{"compound": "AgCuHgSiS4", "space_group": "Pc", "method": "r2SCAN, harmonic", "upper-to-lower edge frequency ratio of the lowest phonon band gap (r2SCAN, 1 if no gap)": 1.15, "zero-point energy (r2SCAN) [meV/atom]": 38.7, "r2SCAN vibrational entropy at 298 K [J/(mol K)]": 273.6}
{"compound": "TlCu3In6SiTe13", "space_group": "P1", "method": "r2SCAN+rVV10, harmonic", "upper-to-lower edge frequency ratio of the lowest phonon band gap (r2SCAN, 1 if no gap)": 1.07, "zero-point energy (r2SCAN) [meV/atom]": 21.3, "r2SCAN vibrational entropy at 298 K [J/(mol K)]": 1094}
{"compound": "Rb2AgAsS4", "space_group": "P-1", "method": "r2SCAN, harmonic", "upper-to-lower edge frequency ratio of the lowest phonon band gap (r2SCAN, 1 if no gap)": 1.21, "zero-point energy (r2SCAN) [meV/atom]": 29.7, "r2SCAN vibrational entropy at 298 K [J/(mol K)]": 323.2}
{"compound": "Be2GeSiN4", "space_group": "I-42m", "method": "r2SCAN, harmonic", "upper-to-lower edge frequency ratio of the lowest phonon band gap (r2SCAN, 1 if no gap)": 1.11, "zero-point energy (r2SCAN) [meV/atom]": 109.9, "r2SCAN vibrational entropy at 298 K [J/(mol K)]": 68.0}
{"compound": "Li2Ni5TiO8", "space_group": "Immm", "method": "harmonic phonons (r2SCAN, with PBEsol+U's Born charges)", "upper-to-lower edge frequency ratio of the lowest phonon band gap (r2SCAN, 1 if no gap)": 1, "zero-point energy (r2SCAN) [meV/atom]": 62.9, "r2SCAN vibrational entropy at 298 K [J/(mol K)]": 286, "constant-volume heat capacity at 298 K (r2SCAN, harmonic approximation) [J/(mol K)]": 315, "r2SCAN harmonic volumetric specific heat at 298 K [MJ/(m³·K)]": 3.68}
{"compound": "Cs4(CN)I3", "space_group": "Cm", "method": "r2SCAN, harmonic", "upper-to-lower edge frequency ratio of the lowest phonon band gap (r2SCAN, 1 if no gap)": 15.22, "zero-point energy (r2SCAN) [meV/atom]": 25.2, "r2SCAN vibrational entropy at 298 K [J/(mol K)]": 511.2}
{"compound": "Na3BaGe3", "space_group": "P6_3/m", "method": "r2SCAN, harmonic", "upper-to-lower edge frequency ratio of the lowest phonon band gap (r2SCAN, 1 if no gap)": 1.08, "zero-point energy (r2SCAN) [meV/atom]": 23.1, "r2SCAN vibrational entropy at 298 K [J/(mol K)]": 282.1}
{"compound": "TlSe", "space_group": "I4/mmm", "method": "r2SCAN, harmonic", "upper-to-lower edge frequency ratio of the lowest phonon band gap (r2SCAN, 1 if no gap)": 1, "zero-point energy (r2SCAN) [meV/atom]": 14.2, "r2SCAN vibrational entropy at 298 K [J/(mol K)]": 105.8, "measured": "TlSe (α, I4/mcm): standard entropy 103 J/(mol K) (298.15 K, weighted average of two third-law values)"}